crystal & symmetry & functional & result \\
\hline
TaCr2 & P63/mmc & GGA-PBEsol & unit cell volume 161.3 Å³; number of atoms in the cell 12 \\
tetragonal Cs$_4$F$_2$ICl & No. 83 & SevenNet-l3i5 (machine-learned potential) & cell volume V (8 atoms) 309.8 Å³ \\
Cd6S2Te3Se & Cm & PET-MAD-S 1.6 (machine-learned potential) & cell volume 736.1 Å³; number of formula units Z 2 \\
orthorhombic AlB$_2$P$_3$ & No. 36 & GGA-PBE & unit cell volume 345.0 Å³; number of atoms in the cell 24 \\
MoRhCo2 & P4/mmm & MACE-MPA-0 (machine-learned potential) & cell volume V (Z = 1) 50.81 Å³ \\
monoclinic YNaC$_2$O$_6$ & No. 5 & GGA-PBE & unit cell volume (20 atoms) 249.7 Å³ \\
TiSiO4 & I-4 & rigid-ion Morse (force field) & cell volume V (12 atoms) 240.2 Å³; volume per atom 20.02 Å³ \\
tetragonal Ta$_2$Ir$_5$Si (tantalum iridium silicide) & No. 115 & r²SCAN & unit cell volume 875.3 Å³; number of atoms in the cell 56 \\
rhombohedral Zn$_3$Hg$_2$S$_4$Se & No. 160 & PET-OMAD-S (machine-learned potential) & unit cell volume (hexagonal axes, 30 atoms) 664.2 Å³ \\
Cu16ZnGa6ZrB8S32 & P-4 & r2SCANh & volume of the conventional unit cell (Z = 1) 1050 Å³; volume per atom 16.41 Å³ \\
cubic V-Re compound VRe & No. 221 & PET-OMat-S (machine-learned potential) & volume of the conventional unit cell 28.09 Å³; number of formula units Z 1; volume per atom 14.05 Å³ \\
orthorhombic LaTe$_3$ (lanthanum telluride) & No. 63 & HSEsol & cell volume V 503.4 Å³; number of atoms in the cell 16; volume per atom 31.46 Å³ \\
Mg2In2O5 & Cmcm & r²SCAN & conventional cell volume (Z = 4) 396.7 Å³; volume per atom 11.02 Å³ \\
triclinic Hf$_8$Ti$_{15}$RuO$_{48}$ (hafnium titanium ruthenium oxide) & No. 1 & r²SCAN & unit cell volume (Z = 1) 827.3 Å³ \\
triclinic Be$_2$HBO$_3$F$_2$ & No. 1 & HSE & unit cell volume 92.79 Å³; number of formula units Z 1 \\
iridarsenite (IrAs2) & P21/c & HSE & unit-cell volume 208.2 Å³; number of formula units Z 4 \\